Cd3HgS2Se2 (R3m)
functional: DFT (PBEsol)
lowest optical phonon frequency at Γ (imaginary shown as negative): 21.81 cm⁻¹

K3LiCr2Cl9 (P-3m1)
functional: r²SCAN+U
θCW: 216 K

orthorhombic SnSe (Pnma), hole carriers
functional: PBEsol on HSE06 bands with spin–orbit coupling
remark: The mobility isn't shown to be converged with the carriers' mesh of wavevectors; Its two meshes differ by a factor of 1.5 or more, so the mobility and what follows from it may be far off
conductivity effective mass along a at 300 K: 0.92 m_e
conductivity effective mass along b at 300 K: 0.30 m_e
conductivity effective mass m*σ along c (T = 300 K): 0.22 m_e

GaAl6Sb4As3 (R3m)
functional: r2SCAN meta-GGA
orientationally averaged effective hole mass (harmonic average): 0.224 m_e

LaRh2SnSb (P4/nmm)
functional: r2SCAN meta-GGA
occupation n_5p per Sb atom: 3.3
Sb 5p-band center vs. EF (occupied states): -3.82 eV

Ca2Fe2TaN5 (Pca21)
functional: r2SCAN meta-GGA
calculated VBM–CBM gap: 0.7 eV

TiNbGa (P63/mmc)
functional: r2SCAN meta-GGA
atomic volume: 16 A^3/atom

Ti4FePt5 (P4/mmm)
functional: r2SCAN meta-GGA
closest Ti–Fe contact distance: 2.59 Å
closest Ti–Pt contact distance: 2.67 Å

Hf3ZrIn2C2 (P3m1)
functional: PET-OMat-S (machine-learned potential)
atomic volume: 18 A^3/atom

Ag2AlF5 (Immm)
functional: r2SCAN meta-GGA
distance to the convex hull: 0.0 meV atom⁻¹
cohesive energy (E_coh): 4.26 eV atom⁻¹
crystallographic density Dx: 5.43 g/cm³

MnAu2Sn6 (Immm)
functional: HSE06 hybrid DFT
density of states N(E) averaged over approximately EF ± 0.2 eV: 0.344 states/eV per atom
spin polarisation of the electronic states near the Fermi level: 11.10 %
max. atomic spin moment ms: 3.957 μ_B

In4Se (I4/m)
functional: r²SCAN+rVV10
plasma frequency for light polarized along a: 5.74 eV
b-axis plasma energy ħω_p: 5.74 eV
plasma energy along the c direction: 7.04 eV
maximum plasma frequency over all directions: 7.04 eV